Computed values

formula & space group & method & result \\
\hline
rock-salt LiBr & Fm-3m & PET-OMAD-S (machine-learned potential) & unit-cell volume 158.4 Å³; number of formula units Z 4 \\
CeCuGe & P63/mmc, no. 194 & r2SCAN & cell volume 127.0 Å³; number of formula units Z 2 \\
Nb6FeSb2 & P-62m, no. 189 & HISS & conventional cell volume (Z = 1) 159.5 Å³ \\
AlVO3 & Pm-3m, no. 221 & LDA & conventional cell volume (Z = 1) 44.89 Å³; volume per atom 8.979 Å³ \\
Zr5TaC4 & P3m1, no. 156 & PET-OMat-S (machine-learned potential) & unit cell volume 155.1 Å³; number of atoms in the cell 10 \\
GeS & P-6m2 & revTPSS & volume of the conventional unit cell 36.45 Å³; number of atoms in the cell 2 \\
SrFe3NiP12 & R-3, no. 148 & r2SCAN & conventional cell volume (hexagonal axes, Z = 3) 716.6 Å³; volume per atom 14.05 Å³ \\
Nb (niobium) & Im-3m, no. 229 & PBEsol & unit cell volume (2 atoms) 34.94 Å³ \\
Ba3ThSe7 & Imm2, no. 44 & HSEsol & unit cell volume (22 atoms) 677.8 Å³ \\
CsAgTe & P4/nmm, no. 129 & r2SCAN & unit-cell volume (6 atoms) 216.0 Å³ \\
CaTe (calcium telluride) & F-43m, no. 216 & AFQMC & unit cell volume (8 atoms) 353.4 Å³ \\
GaInSb2 & P3m1 & PBE & unit-cell volume 133.1 Å³; number of formula units Z 1 \\
AgCuZnGeTe4 & I-4, no. 82 & r²SCAN+rVV10 & conventional cell volume (16 atoms) 453.8 Å³ \\
In2TeMoO8 & Cmmm, no. 65 & HISS & volume of the unit cell 283.7 Å³; number of atoms in the cell 24; volume per atom 11.82 Å³ \\
Pt2As & P-62m, no. 189 & r2SCAN & conventional cell volume 146.1 Å³; number of atoms in the cell 9 \\
t-hafnium oxide & - & WC & unit cell volume 65.43 Å³; number of formula units Z 2 \\
MgCdCu2O4 & Cmmm, no. 65 & r2SCAN & unit cell volume 163.7 Å³; number of formula units Z 2; volume per atom 10.23 Å³ \\
Cu2CdSiSe4 & I-42m & r2SCAN & cell volume (Z = 2) 358.1 Å³ \\
YbAuIn & P-62m & PBE & cell volume (Z = 3) 214.2 Å³ \\
K2CsOBr & P4/mmm & MACE-MPA-0 (machine-learned potential) & unit cell volume (5 atoms) 165.5 Å³ \\
Ta2Mo2CN & Pm, no. 6 & r2SCAN & unit-cell volume (Z = 1) 77.98 Å³ \\
Sr2PdAg & P4/mmm & MS2 & conventional cell volume (Z = 1) 110.3 Å³ \\
Zr3O2 & R-3m, no. 166 & r²SCAN+rVV10 & unit cell volume (hexagonal axes) 214.9 Å³; number of formula units Z 3 \\
NaAu (sodium auride) & Pm-3m, no. 221 & PBE & unit cell volume (Z = 1) 43.54 Å³ \\